- Al0.875Ga0.125Sb/Al0.5625Ga0.4375Sb heterojunction on a (001) Al0.5625Ga0.4375Sb substrate: HSE06+SOC conduction band offset ΔEc (positive if lower in Al0.875Ga0.125Sb) -0.064 eV, valence band offset ΔEv (positive if lower in Al0.5625Ga0.4375Sb) -0.138 eV, theoretical energy gap of Al0.875Ga0.125Sb 1.442 eV, theoretical energy gap of Al0.5625Ga0.4375Sb 1.239 eV
- β-Al1.5In0.25Ga0.25O3/β-Al0.5Ga1.5O3 heterojunction on a (001) β-Al0.5Ga1.5O3 substrate: a dielectric-dependent hybrid+SOC conduction band offset ΔEc (positive if lower in β-Al1.5In0.25Ga0.25O3) -0.471 eV, theoretical energy gap of β-Al1.5In0.25Ga0.25O3 6.31 eV, theoretical energy gap of β-Al0.5Ga1.5O3 5.55 eV
- Si0.4375Ge0.5625/Si0.25Ge0.75 heterojunction on a (001) Si0.25Ge0.75 substrate: HSE06+SOC conduction band offset ΔEc (positive if lower in Si0.4375Ge0.5625) 0.194 eV, valence band offset ΔEv (positive if lower in Si0.25Ge0.75) -0.124 eV, theoretical energy gap of Si0.4375Ge0.5625 0.855 eV, theoretical energy gap of Si0.25Ge0.75 0.925 eV
- In0.75Ga0.25As0.375P0.625/InP heterojunction on a (001) InP substrate: HSE06+SOC conduction band offset ΔEc (positive if lower in In0.75Ga0.25As0.375P0.625) 0.122 eV, valence band offset ΔEv (positive if lower in InP) 0.227 eV, theoretical energy gap of In0.75Ga0.25As0.375P0.625 1.035 eV, theoretical energy gap of InP 1.384 eV
- AlP/In0.1875Al0.8125P heterojunction on a (110) GaP substrate: HSE06+SOC conduction band offset ΔEc (positive if lower in AlP) 0.037 eV, valence band offset ΔEv (positive if lower in In0.1875Al0.8125P) -0.254 eV, theoretical energy gap of AlP 2.193 eV, theoretical energy gap of In0.1875Al0.8125P 1.975 eV
- Ca0.5Pb0.5ZrO3/PbZr0.25Ti0.75O3 heterojunction on a (001) Ca0.5Pb0.5ZrO3 substrate: a dielectric-dependent hybrid+SOC (remark: this method failed a lab check: barrier for electrons) conduction band offset ΔEc (positive if lower in Ca0.5Pb0.5ZrO3) -1.887 eV
- InAs0.875P0.125/InP heterojunction on a (001) AlAs0.4375Sb0.5625 substrate: HSE06+SOC conduction band offset ΔEc (positive if lower in InAs0.875P0.125) 0.406 eV, valence band offset ΔEv (positive if lower in InP) 0.430 eV, theoretical energy gap of InAs0.875P0.125 0.440 eV, theoretical energy gap of InP 1.276 eV
- Al0.125Ga0.875As/AlAs0.8125P0.1875 heterojunction on a (001) GaAs substrate: HSE06+SOC conduction band offset ΔEc (positive if lower in Al0.125Ga0.875As) -0.063 eV, valence band offset ΔEv (positive if lower in AlAs0.8125P0.1875) 0.583 eV, theoretical energy gap of Al0.125Ga0.875As 1.439 eV, theoretical energy gap of AlAs0.8125P0.1875 1.959 eV
- Zn0.1875Cd0.8125Se/Hg0.125Zn0.375Cd0.125Mg0.375S0.1875Se0.8125 heterojunction on a (001) InP substrate: HSE06+SOC conduction band offset ΔEc (positive if lower in Zn0.1875Cd0.8125Se) 0.382 eV, valence band offset ΔEv (positive if lower in Hg0.125Zn0.375Cd0.125Mg0.375S0.1875Se0.8125) 0.287 eV, theoretical energy gap of Zn0.1875Cd0.8125Se 1.46 eV, theoretical energy gap of Hg0.125Zn0.375Cd0.125Mg0.375S0.1875Se0.8125 2.13 eV
- In0.625Ga0.375As/In0.3125Ga0.6875As heterojunction on a (001) InP substrate: HSE06+SOC conduction band offset ΔEc (positive if lower in In0.625Ga0.375As) 0.0909 eV, valence band offset ΔEv (positive if lower in In0.3125Ga0.6875As) -0.0378 eV, theoretical energy gap of In0.625Ga0.375As 0.536 eV, theoretical energy gap of In0.3125Ga0.6875As 0.589 eV
- In0.1875Ga0.8125P/In0.375Ga0.625As0.5625P0.4375 heterojunction on a (001) GaAs substrate: HSE06+SOC conduction band offset ΔEc (positive if lower in In0.1875Ga0.8125P) -0.265 eV, valence band offset ΔEv (positive if lower in In0.375Ga0.625As0.5625P0.4375) -0.262 eV, theoretical energy gap of In0.1875Ga0.8125P 1.85 eV, theoretical energy gap of In0.375Ga0.625As0.5625P0.4375 1.32 eV
- LaAl0.5Lu0.5O3/SrTiO3 heterojunction on a (001) SrTiO3 substrate: a dielectric-dependent hybrid+SOC (remark: this method failed a lab check: barrier for electrons) conduction band offset ΔEc (positive if lower in LaAl0.5Lu0.5O3) -3.077 eV
- GaAs0.375Sb0.625/GaSb heterojunction on a (110) GaSb substrate: HSE06+SOC conduction band offset ΔEc (positive if lower in GaAs0.375Sb0.625) 0.557 eV, valence band offset ΔEv (positive if lower in GaSb) -0.0959 eV, theoretical energy gap of GaAs0.375Sb0.625 0.133 eV, theoretical energy gap of GaSb 0.593 eV
- GaSb/In0.8125Ga0.1875As0.6875Sb0.3125 heterojunction on a (001) GaSb substrate: HSE06+SOC conduction band offset ΔEc (positive if lower in GaSb) -0.752 eV, valence band offset ΔEv (positive if lower in In0.8125Ga0.1875As0.6875Sb0.3125) 0.268 eV, theoretical energy gap of GaSb 0.589 eV, theoretical energy gap of In0.8125Ga0.1875As0.6875Sb0.3125 0.105 eV
- GaN/Al0.375Ga0.625N heterojunction on a (10−10) In0.3125Al0.6875N substrate: HSE06+SOC conduction band offset ΔEc (positive if lower in GaN) 0.365 eV, theoretical energy gap of GaN 3.043 eV, theoretical energy gap of Al0.375Ga0.625N 3.623 eV
- PbSnO3/Sr0.5Pb0.5SnO3 heterojunction on a (001) Sr0.5Pb0.5SnO3 substrate: a dielectric-dependent hybrid+SOC (remark: this method failed a lab check: barrier for electrons) conduction band offset ΔEc (positive if lower in PbSnO3) 0.140 eV
- GaAs/In0.375Al0.625As0.75P0.25 heterojunction on a (110) Al0.9375Ga0.0625As substrate: HSE06+SOC conduction band offset ΔEc (positive if lower in GaAs) 0.138 eV, valence band offset ΔEv (positive if lower in In0.375Al0.625As0.75P0.25) 0.300 eV, theoretical energy gap of GaAs 1.266 eV, theoretical energy gap of In0.375Al0.625As0.75P0.25 1.705 eV
- β-Al0.75Ga1.25O3/β-AlGaO3 on β-Ga2O3(001): a dielectric-dependent hybrid+SOC conduction band offset ΔEc (positive if lower in β-Al0.75Ga1.25O3) 0.261 eV, theoretical energy gap of β-Al0.75Ga1.25O3 5.714 eV, theoretical energy gap of β-AlGaO3 6.044 eV
- BaZr0.25Ti0.75O3/KTaO3 heterojunction on a (001) KTaO3 substrate: a dielectric-dependent hybrid+SOC (remark: this method failed a lab check: barrier for electrons) conduction band offset ΔEc (positive if lower in BaZr0.25Ti0.75O3) 0.150 eV
- In0.5625Ga0.4375As/InAs0.25P0.75 heterojunction on a (001) InP substrate: HSE06+SOC conduction band offset ΔEc (positive if lower in In0.5625Ga0.4375As) 0.211 eV, valence band offset ΔEv (positive if lower in InAs0.25P0.75) 0.281 eV, theoretical energy gap of In0.5625Ga0.4375As 0.601 eV, theoretical energy gap of InAs0.25P0.75 1.094 eV
- InP/In0.5625Al0.3125Ga0.125As heterojunction on a (001) InP substrate: HSE06+SOC conduction band offset ΔEc (positive if lower in InP) -0.026 eV, valence band offset ΔEv (positive if lower in In0.5625Al0.3125Ga0.125As) -0.289 eV, theoretical energy gap of InP 1.384 eV, theoretical energy gap of In0.5625Al0.3125Ga0.125As 1.069 eV
- Ge/Si0.90625Sn0.09375 heterojunction on a (001) Si0.25Ge0.75 substrate: HSE06+SOC conduction band offset ΔEc (positive if lower in Ge) -0.540 eV, valence band offset ΔEv (positive if lower in Si0.90625Sn0.09375) 0.543 eV, theoretical energy gap of Ge 0.704 eV
- Al0.3125Ga0.6875As0.0625P0.9375/In0.125Al0.875P heterojunction on a (110) In0.125Al0.875P substrate: HSE06+SOC conduction band offset ΔEc (positive if lower in Al0.3125Ga0.6875As0.0625P0.9375) -0.325 eV, valence band offset ΔEv (positive if lower in In0.125Al0.875P) 0.384 eV, theoretical energy gap of Al0.3125Ga0.6875As0.0625P0.9375 2.15 eV, theoretical energy gap of In0.125Al0.875P 2.21 eV
- Zn0.25Mg0.75S/Zn0.9375Cd0.0625S0.4375Se0.5625 heterojunction on a (001) Zn0.25Mg0.75S substrate: HSE06+SOC conduction band offset ΔEc (positive if lower in Zn0.25Mg0.75S) -0.364 eV, valence band offset ΔEv (positive if lower in Zn0.9375Cd0.0625S0.4375Se0.5625) -1.191 eV, theoretical energy gap of Zn0.25Mg0.75S 4.131 eV, theoretical energy gap of Zn0.9375Cd0.0625S0.4375Se0.5625 2.576 eV
- β-Al1.25In0.25Ga0.5O3/β-Al1.25Ga0.75O3 heterojunction on a (−201) β-Al0.75Ga1.25O3 substrate: a dielectric-dependent hybrid+SOC conduction band offset ΔEc (positive if lower in β-Al1.25In0.25Ga0.5O3) 0.271 eV, theoretical energy gap of β-Al1.25In0.25Ga0.5O3 6.052 eV, theoretical energy gap of β-Al1.25Ga0.75O3 6.578 eV
- β-Al1.25Ga0.75O3/β-In0.25Ga1.75O3 heterojunction on a (001) β-Al0.25Ga1.75O3 substrate: a dielectric-dependent hybrid+SOC conduction band offset ΔEc (positive if lower in β-Al1.25Ga0.75O3) -1.291 eV, theoretical energy gap of β-Al1.25Ga0.75O3 6.407 eV, theoretical energy gap of β-In0.25Ga1.75O3 4.898 eV
- InAs0.3125P0.6875/In0.6875Ga0.3125As heterojunction on a (001) In0.6875Ga0.3125As substrate: HSE06+SOC conduction band offset ΔEc (positive if lower in InAs0.3125P0.6875) -0.276 eV, valence band offset ΔEv (positive if lower in In0.6875Ga0.3125As) -0.271 eV, theoretical energy gap of InAs0.3125P0.6875 1.004 eV, theoretical energy gap of In0.6875Ga0.3125As 0.457 eV
- In0.375Ga0.625N/In0.0625Al0.8125Ga0.125N on Mg0.125Zn0.875O(0001): HSE06+SOC conduction band offset ΔEc (positive if lower in In0.375Ga0.625N) 1.67 eV, theoretical energy gap of In0.375Ga0.625N 1.88 eV, theoretical energy gap of In0.0625Al0.8125Ga0.125N 4.20 eV
- In0.5Ga0.5As/AlAs0.1875Sb0.8125 heterojunction on a (001) InP substrate: HSE06+SOC conduction band offset ΔEc (positive if lower in In0.5Ga0.5As) 0.818 eV, valence band offset ΔEv (positive if lower in AlAs0.1875Sb0.8125) -0.273 eV, theoretical energy gap of In0.5Ga0.5As 0.652 eV, theoretical energy gap of AlAs0.1875Sb0.8125 1.197 eV
- Ca0.5Pb0.5TiO3/Sr0.5Ca0.5TiO3 heterojunction on a (001) SrTiO3 substrate: a dielectric-dependent hybrid+SOC (remark: this method failed a lab check: barrier for electrons) conduction band offset ΔEc (positive if lower in Ca0.5Pb0.5TiO3) 0.131 eV
- La0.5Y0.5ScO3/K0.5Na0.5TaO3 heterojunction on a (001) La0.5Y0.5ScO3 substrate: a dielectric-dependent hybrid+SOC (remark: this method failed a lab check: barrier for electrons) conduction band offset ΔEc (positive if lower in La0.5Y0.5ScO3) -2.481 eV
- CaSnO3/PbTiO3 heterojunction on a (001) Y0.5Bi0.5ScO3 substrate: a dielectric-dependent hybrid+SOC (remark: this method failed a lab check: barrier for electrons) conduction band offset ΔEc (positive if lower in CaSnO3) -0.595 eV